DFT results

With r2SCAN meta-GGA, we obtain for Cu2GeNi (space group P-3m1) (remark: the magnetic order is undecided) a largest atomic moment of 0.30 μB, a magnetisation of 0.07 T, a size of the spin polarisation at Fermi level of 12 % and a lead of parallel spins over the best other order of 0.0 meV per magnetic atom.
Calculations on O32Ti17 (space group C2/m) with r2SCAN meta-GGA (remark: the magnetic order is undecided) yield a largest atomic moment of 0.40 μB, a magnetisation of 0.03 T and a size of the spin polarisation at Fermi level of 31 %.
Calculations on CGd2IN3 (space group Cmmm) with r2SCAN meta-GGA yield a largest atomic moment of 6.85 μB, a magnetisation of 0.00 T and a lead of parallel spins over the best other order of -4 meV per magnetic atom.
Calculations on Cs6S4Si (space group P63mc) with r²SCAN+rVV10 (remark: the magnetic order is undecided) yield a largest atomic moment of 0.07 μB, a magnetisation of 0.04 T and a size of the spin polarisation at Fermi level of 40 %.
With r2SCAN meta-GGA, we obtain for LaYIn4 (space group Imm2) (remark: the magnetic order is undecided) a largest atomic moment of 0.12 μB, a magnetisation of 0.03 T, a size of the spin polarisation at Fermi level of 7 % and a lead of parallel spins over the best other order of 3 meV per magnetic atom.
With r2SCAN meta-GGA, we obtain for Au2Ir3 (space group R-3m) (remark: the magnetic order is undecided) a largest atomic moment of 0.36 μB, a magnetisation of 0.06 T, a size of the spin polarisation at Fermi level of 15 % and a lead of parallel spins over the best other order of 0.0 meV per magnetic atom.
With r2SCAN meta-GGA, we obtain for HfFe (space group Pm-3m) a largest atomic moment of 0.85 μB, a magnetisation of 0.00 T, a size of the spin polarisation at Fermi level of 0.00 % and a lead of parallel spins over the best other order of -10 meV per magnetic atom.
With r2SCAN meta-GGA, we obtain for LaN8O24Sr15Ta7Tc (space group P1) a largest atomic moment of 1.52 μB, a magnetisation of 0.00 T and a lead of parallel spins over the best other order of -30 meV per magnetic atom.